First-principles data

With r2SCAN, we obtain for Ba5Mg2Zn in Pbam a rigidity modulus of 8.0 GPa, an elastic modulus (E) of 20.1 GPa, a Poisson's ratio ν of 0.26, a mass density of 3.72 g cm⁻³, a hydrostatic bulk modulus of 13.6 GPa and an A^U of 0.17.